Task: estimate the DFT-r2SCAN result for ordered Sc0.5In0.5N (P-4m2, No. 115).
Answer: hole effective mass (harmonic mean over directions) 1.094 mₑ